IrAl3 (P63/mmc) | r²SCAN | Ir-5d N(EF) per eV per Ir atom 0.20 | Al-3p N(EF) per eV per Al atom 0.15